trigonal Co₆Al₅CdSi₃ (P31m, #157), mid pair by DFT-PBEsol (remark: doubtful) -> binding energy Eb of the defect pair (negative for attraction) -0.181 eV
monoclinic Na₈SbSe₇ (Cm, #8), mid pair by DFT-PBEsol (remark: doubtful) -> binding energy Eb of the defect pair (negative for attraction) -0.826 eV
monoclinic ordered Ta₀.₂₅Nb₁.₇₅C (Cm, #8), mid pair by DFT-HSE06 (remark: doubtful: it includes the strain energy of another functional's geometry) -> binding energy Eb of the defect pair (negative for attraction) -0.080 eV
Ni7RhAl8 (I4/mmm), close pair by DFT-HSE06 (remark: doubtful: it includes the strain energy of another functional's geometry) -> binding energy Eb of the defect pair (negative for attraction) 0.023 eV